Computed values

Crystal & Space group & Functional & Net magnetic moment per formula unit [μB] \\
\hline
yttrium cobalt palladium oxide (Y2CoPdO6) & P2_1/c & r²SCAN+U & 0.00 \\